Computed values

* La₃IrAu in Cmcm: r²SCAN PDOS(EF) of lanthanum 5d orbitals per eV per atom of La 0.98, PDOS(EF) of lanthanum 4f orbitals per eV per atom of La 0.11, PDOS(EF) of iridium 5d orbitals per eV per atom of Ir 0.15, PDOS(EF) of gold 5d orbitals per eV per atom of Au 0.061
* ThCd₃ in P6₃/mmc: r²SCAN PDOS(EF) of thorium 6d orbitals per eV per atom of Th 0.87, PDOS(EF) of thorium 5f orbitals per eV per atom of Th 0.31, PDOS(EF) of cadmium 4d orbitals per eV per atom of Cd 0.009